{"formula": "Rb5Pb3Br12", "sg": "P-62m", "xc": "r2SCAN+rVV10", "Pb 6s PDOS at E_F (states/eV/Pb atom)": 0.51, "Pb 6p PDOS at E_F (states/eV/Pb atom)": 0.005, "Br 4p PDOS at E_F (states/eV/Br atom)": 0.55}
{"formula": "TiVIr2", "sg": "P4/mmm", "xc": "r2SCAN meta-GGA", "Ti 3d PDOS at E_F (states/eV/Ti atom)": 0.63, "V 3d PDOS at E_F (states/eV/V atom)": 1.12, "Ir 5d PDOS at E_F (states/eV/Ir atom)": 0.33}
{"formula": "Ce2 F1 S3", "sg": "Ibam, No. 72", "xc": "r2SCAN meta-GGA", "Ce 5d PDOS at E_F (states/eV/Ce atom)": 0.042, "Ce 4f PDOS at E_F (states/eV/Ce atom)": 4.77, "S 3p PDOS at E_F (states/eV/S atom)": 0.074, "F 2p PDOS at E_F (states/eV/F atom)": 0.006}
{"formula": "N1 Ni1 P1 Sr1", "sg": "P4/nmm, No. 129", "xc": "r2SCAN meta-GGA", "Sr 4d PDOS at E_F (states/eV/Sr atom)": 0.13, "Ni 3d PDOS at E_F (states/eV/Ni atom)": 0.70, "P 3p PDOS at E_F (states/eV/P atom)": 0.32, "N 2p PDOS at E_F (states/eV/N atom)": 0.26}
{"formula": "Cr1 Ir1 Pt2", "sg": "P4mm, No. 99", "xc": "r2SCAN meta-GGA", "Cr 3d PDOS at E_F (states/eV/Cr atom)": 0.48, "Ir 5d PDOS at E_F (states/eV/Ir atom)": 1.03, "Pt 5d PDOS at E_F (states/eV/Pt atom)": 0.60}
{"formula": "WMoRh", "sg": "I4mm", "xc": "r2SCAN meta-GGA", "W 5d PDOS at E_F (states/eV/W atom)": 0.33, "Mo 4d PDOS at E_F (states/eV/Mo atom)": 0.39, "Rh 4d PDOS at E_F (states/eV/Rh atom)": 0.26}
{"formula": "Ga1 Hf2 V3", "sg": "R-3m, No. 166", "xc": "r2SCAN meta-GGA", "Hf 5d PDOS at E_F (states/eV/Hf atom)": 1.29, "V 3d PDOS at E_F (states/eV/V atom)": 1.01, "Ga 4s PDOS at E_F (states/eV/Ga atom)": 0.035, "Ga 4p PDOS at E_F (states/eV/Ga atom)": 0.22}
{"formula": "Ga1 Pt2 Y1 Zn1", "sg": "I-4m2, No. 119", "xc": "r2SCAN meta-GGA", "Y 4d PDOS at E_F (states/eV/Y atom)": 0.63, "Pt 5d PDOS at E_F (states/eV/Pt atom)": 0.23, "Zn 3d PDOS at E_F (states/eV/Zn atom)": 0.010, "Ga 4s PDOS at E_F (states/eV/Ga atom)": 0.091, "Ga 4p PDOS at E_F (states/eV/Ga atom)": 0.45}
{"formula": "ScCoSi2", "sg": "Pnma", "xc": "r2SCAN meta-GGA", "Sc 3d PDOS at E_F (states/eV/Sc atom)": 0.28, "Co 3d PDOS at E_F (states/eV/Co atom)": 0.24, "Si 3p PDOS at E_F (states/eV/Si atom)": 0.089}
{"formula": "Nb2BS MAX phase", "xc": "r2SCAN meta-GGA", "Nb 4d PDOS at E_F (states/eV/Nb atom)": 0.52, "B 2p PDOS at E_F (states/eV/B atom)": 0.080, "S 3p PDOS at E_F (states/eV/S atom)": 0.10}
{"formula": "Ni8 Sb1 Sn2", "sg": "Immm, No. 71", "xc": "r2SCAN meta-GGA", "Ni 3d PDOS at E_F (states/eV/Ni atom)": 0.66, "Sn 5s PDOS at E_F (states/eV/Sn atom)": 0.050, "Sn 5p PDOS at E_F (states/eV/Sn atom)": 0.27, "Sb 5s PDOS at E_F (states/eV/Sb atom)": 0.038, "Sb 5p PDOS at E_F (states/eV/Sb atom)": 0.30}
{"formula": "Pd5CuZn6", "sg": "Cmmm", "xc": "r2SCAN meta-GGA", "Pd 4d PDOS at E_F (states/eV/Pd atom)": 0.12, "Cu 3d PDOS at E_F (states/eV/Cu atom)": 0.069, "Zn 3d PDOS at E_F (states/eV/Zn atom)": 0.007}